Calculations on NpIr2B2C (space group I4/mmm) with DFT (r2SCAN) yield a B quadrupolar asymmetry parameter η_Q of 0.05 and a C quadrupolar asymmetry parameter η_Q of 0.09.
With DFT (r2SCAN), we obtain for rhombohedral Li₂BaCu₂P₂ (space group R3̄m) a Cu quadrupolar asymmetry parameter η_Q of 0.00, an absolute value of eQV_zz/h at the copper nucleus of 51.1 MHz, a Cu NQR frequency ν_NQR (highest line) of 25.6 MHz, a zz component of the P electric-field-gradient tensor in its principal axis system of -2.00 ×10²¹ V/m² and a P quadrupolar asymmetry parameter η_Q of 0.00.
With DFT (r2SCAN), we obtain for Rh2Ir (space group P-3m1) a Rh quadrupolar asymmetry parameter η_Q of 0.00.
With DFT (r2SCAN), we obtain for rhombohedral Ni₂PdPtTe₆ (space group R3) a Pd quadrupolar asymmetry parameter η_Q of 0.00.
Calculations on orthorhombic ordered Ba₀.₂₅Sr₀.₅Ca₀.₂₅ (space group Pmm2) with DFT (r2SCAN) yield a Ba quadrupolar asymmetry parameter η_Q of 0.55 and a Ca quadrupolar asymmetry parameter η_Q of 0.17.
With DFT (r2SCAN), we obtain for rhombohedral Ti₂CN (space group R3̄m) a N quadrupolar asymmetry parameter η_Q of 0.00, an absolute value of eQV_zz/h at the nitrogen nucleus of 0.087 MHz and a N NQR frequency ν_NQR (highest line) of 0.065 MHz.
Calculations on tetragonal RuPtAl₂ (space group P4/mmm) with DFT (r2SCAN) yield a Ru quadrupolar asymmetry parameter η_Q of 0.00, a zz component of the Al electric-field-gradient tensor in its principal axis system of 0.99 ×10²¹ V/m² and an Al quadrupolar asymmetry parameter η_Q of 0.66.
Calculations on tetragonal HfNb₂Pd₅Pt₄ (space group I4/mmm) with DFT (r2SCAN) yield a Hf quadrupolar asymmetry parameter η_Q of 0.00, a zz component of the Nb electric-field-gradient tensor in its principal axis system of -3.75 ×10²¹ V/m² and a Nb quadrupolar asymmetry parameter η_Q of 0.00.
With r2SCAN+U, we obtain for rhombohedral NaNi(CO₃)₂ (space group R3̄) a C quadrupolar asymmetry parameter η_Q of 0.00, a zz component of the O electric-field-gradient tensor in its principal axis system of 10.5 ×10²¹ V/m², an O quadrupolar asymmetry parameter η_Q of 0.47, an absolute value of eQV_zz/h at the oxygen nucleus of 6.48 MHz and an O NQR frequency ν_NQR (highest line) of 1.87 MHz.
Calculations on tetragonal BaAl₂Si₂ (space group I4/mmm) with DFT (r2SCAN) yield a Si quadrupolar asymmetry parameter η_Q of 0.00.
Calculations on spinel ZnCo₂O₄ with r2SCAN+U yield an O quadrupolar asymmetry parameter η_Q of 0.00, an absolute value of eQV_zz/h at the oxygen nucleus of 0.114 MHz and an O NQR frequency ν_NQR (highest line) of 0.034 MHz.
Calculations on cubic TaNi₃Se₄ (space group P4̄3m) with DFT (r2SCAN) yield a Se quadrupolar asymmetry parameter η_Q of 0.00.
With DFT (r2SCAN), we obtain for MnPt12Sn3 (space group P4/mmm) a Mn quadrupolar asymmetry parameter η_Q of 0.00, an absolute value of eQV_zz/h at the manganese nucleus of 1.15 MHz and a Mn NQR frequency ν_NQR (highest line) of 0.346 MHz.
With DFT (r2SCAN), we obtain for Pd2NbIn (space group P4/mmm) an In quadrupolar asymmetry parameter η_Q of 0.00, an absolute value of eQV_zz/h at the indium nucleus of 53.3 MHz and an In NQR frequency ν_NQR (highest line) of 8.88 MHz.
Calculations on cubic RbLi₄Ag₃F₁₂ (space group Im3̄) with DFT (r2SCAN) yield an Ag quadrupolar asymmetry parameter η_Q of 0.04, a zz component of the F electric-field-gradient tensor in its principal axis system of 12.9 ×10²¹ V/m² and a F quadrupolar asymmetry parameter η_Q of 0.21.
Calculations on tetragonal Hf₂Hg (space group I4/mmm) with DFT (r2SCAN) yield a Hf quadrupolar asymmetry parameter η_Q of 0.00.
Calculations on tetragonal LaNiCuAl₂ (space group P4/nmm) with DFT (r2SCAN) yield a Cu quadrupolar asymmetry parameter η_Q of 0.00, an absolute value of eQV_zz/h at the copper nucleus of 3.54 MHz and a Cu NQR frequency ν_NQR (highest line) of 1.77 MHz.
With r2SCAN+rVV10, we obtain for Ag2HgGeTe2Se2 (space group C2) a Te quadrupolar asymmetry parameter η_Q of 1, a zz component of the Se electric-field-gradient tensor in its principal axis system of 28.6 ×10²¹ V/m² and a Se quadrupolar asymmetry parameter η_Q of 0.50.
With DFT (r2SCAN), we obtain for tetragonal HfRhIrIn (space group I4̄m2) a Hf quadrupolar asymmetry parameter η_Q of 0.00 and a Rh quadrupolar asymmetry parameter η_Q of 0.00.
With DFT (r2SCAN), we obtain for BaSr7Ca4 (space group Cm) a Ba quadrupolar asymmetry parameter η_Q of 0.35.
With DFT (r2SCAN), we obtain for tetragonal Hf₂NiPt₉ (space group P4/mmm) a Hf quadrupolar asymmetry parameter η_Q of 0.07.
Calculations on InHfF6 (space group Fm-3m) with DFT (r2SCAN) yield a F quadrupolar asymmetry parameter η_Q of 0.00.
With DFT (r2SCAN), we obtain for tetragonal ordered CaIn₀.₅Al₀.₅ (space group P4/mmm) an Al quadrupolar asymmetry parameter η_Q of 0.00, an absolute value of eQV_zz/h at the aluminum nucleus of 0.172 MHz and an Al NQR frequency ν_NQR (highest line) of 0.052 MHz.
With DFT (r2SCAN), we obtain for tetragonal MgZrRh₂ (space group P4/mmm) a Rh quadrupolar asymmetry parameter η_Q of 0.02.
With DFT (r2SCAN), we obtain for trigonal TlYHgF₆ (space group P312) a Tl quadrupolar asymmetry parameter η_Q of 0.00, a zz component of the Y electric-field-gradient tensor in its principal axis system of 5.37 ×10²¹ V/m², an Y quadrupolar asymmetry parameter η_Q of 0.00, a zz component of the F electric-field-gradient tensor in its principal axis system of 5.25 ×10²¹ V/m² and a F quadrupolar asymmetry parameter η_Q of 0.48.
Calculations on cubic Pb₂Hg₄O(NO₃)₆ (space group Fd3̄m) with DFT (r2SCAN) yield a Pb quadrupolar asymmetry parameter η_Q of 0.00.